r2SCAN predicts that FePd8Au2 [C2/m, No. 12] has an energy above hull of 6 meV/atom, a cohesive energy of 4.14 eV/atom, a states at Fermi level of 0.72 per eV per atom, an unenhanced Sommerfeld coefficient of 18.6 mJ/(mol K²), a density of 12.92 g/cm³ and a formation energy with spin-orbit coupling of -0.115 eV/atom. r2SCAN predicts that Hf3Zr2Si4 [P2_1/c, No. 14] has an energy above hull of 0.0 meV/atom, a cohesive energy of 6.38 eV/atom, a states at Fermi level of 0.49 per eV per atom, an unenhanced Sommerfeld coefficient of 10.26 mJ/(mol K²), a density of 8.52 g/cm³ and a formation energy with spin-orbit coupling of -0.919 eV/atom. r2SCAN gives WFeIr6 [P4/mmm] an energy above hull of 0.0 meV/atom, a cohesive energy of 7.19 eV/atom, a states at Fermi level of 0.58 per eV per atom, an unenhanced Sommerfeld coefficient of 10.96 mJ/(mol K²), a density of 20.41 g/cm³ and a formation energy with spin-orbit coupling of -0.261 eV/atom. r2SCAN predicts that SrY3Al8 [R3m] has an energy above hull of 31 meV/atom, a cohesive energy of 4.05 eV/atom, a states at Fermi level of 0.65 per eV per atom, an unenhanced Sommerfeld coefficient of 18.4 mJ/(mol K²) and a density of 3.78 g/cm³. r2SCAN gives HfMnAl [Amm2, No. 38] an energy above hull of 1 meV/atom, a cohesive energy of 4.78 eV/atom, a states at Fermi level of 0.61 per eV per atom, an unenhanced Sommerfeld coefficient of 4.29 mJ/(mol K²), a density of 8.69 g/cm³ and a formation energy with spin-orbit coupling of -0.391 eV/atom. r2SCAN gives Ti3InGa2 [P4/mmm] an energy above hull of 23 meV/atom, a cohesive energy of 4.12 eV/atom, a states at Fermi level of 0.60 per eV per atom, an unenhanced Sommerfeld coefficient of 8.46 mJ/(mol K²) and a density of 6.63 g/cm³. r2SCAN gives Ta4Ru5Ge [P4/mmm, No. 123] an energy above hull of 93 meV/atom, a cohesive energy of 7.06 eV/atom, a states at Fermi level of 0.71 per eV per atom, an unenhanced Sommerfeld coefficient of 16.7 mJ/(mol K²), a density of 14.13 g/cm³ and a formation energy with spin-orbit coupling of -0.351 eV/atom. r2SCAN predicts that HfRh6In5 [Cmmm, No. 65] has an energy above hull of 0.0 meV/atom, a cohesive energy of 4.89 eV/atom, a states at Fermi level of 0.30 per eV per atom, an unenhanced Sommerfeld coefficient of 8.4 mJ/(mol K²), a density of 11.47 g/cm³ and a formation energy with spin-orbit coupling of -0.645 eV/atom. r2SCAN predicts that Ba2Ti2Fe2As4O [I4/mmm, No. 139] has an energy above hull of 1 meV/atom, a cohesive energy of 4.67 eV/atom, a states at Fermi level of 0.21 per eV per atom, an unenhanced Sommerfeld coefficient of 5.5 mJ/(mol K²) and a density of 5.81 g/cm³. r2SCAN predicts that Mg3Ag4Ga [R-3m, No. 166] has an energy above hull of 8 meV/atom, a cohesive energy of 2.59 eV/atom, a states at Fermi level of 0.24 per eV per atom, an unenhanced Sommerfeld coefficient of 4.48 mJ/(mol K²) and a density of 6.82 g/cm³. r2SCAN predicts that Y3NS2 [Immm, No. 71] has an energy above hull of 67 meV/atom, a cohesive energy of 5.94 eV/atom, a states at Fermi level of 0.33 per eV per atom, an unenhanced Sommerfeld coefficient of 4.68 mJ/(mol K²) and a density of 5.04 g/cm³. r2SCAN gives YbHgPb [P63/mmc] an energy above hull of 111 meV/atom, a cohesive energy of 2.17 eV/atom, a states at Fermi level of 0.74 per eV per atom, an unenhanced Sommerfeld coefficient of 5.25 mJ/(mol K²), a density of 11.97 g/cm³ and a formation energy with spin-orbit coupling of -0.429 eV/atom. r2SCAN+rVV10 predicts that Ba2Rh3Bi5 [Ibam, No. 72] has an energy above hull of 57 meV/atom, a cohesive energy of 3.99 eV/atom, a states at Fermi level of 0.42 per eV per atom, an unenhanced Sommerfeld coefficient of 9.9 mJ/(mol K²), a density of 10.12 g/cm³ and a formation energy with spin-orbit coupling of -0.485 eV/atom. r2SCAN predicts that Li7In2 [P-3m1] has an energy above hull of 8 meV/atom, a cohesive energy of 2.02 eV/atom, a states at Fermi level of 0.45 per eV per atom, an unenhanced Sommerfeld coefficient of 9.45 mJ/(mol K²) and a density of 2.79 g/cm³. r2SCAN predicts that Y8CuGe5 [I-4] has an energy above hull of 61 meV/atom, a cohesive energy of 4.85 eV/atom, a states at Fermi level of 0.43 per eV per atom, an unenhanced Sommerfeld coefficient of 14.1 mJ/(mol K²) and a density of 5.50 g/cm³. r2SCAN gives Ca2Au3Sn [Pmm2, No. 25] an energy above hull of 29 meV/atom, a cohesive energy of 3.70 eV/atom, a states at Fermi level of 0.38 per eV per atom, an unenhanced Sommerfeld coefficient of 5.40 mJ/(mol K²), a density of 9.39 g/cm³ and a formation energy with spin-orbit coupling of -0.758 eV/atom.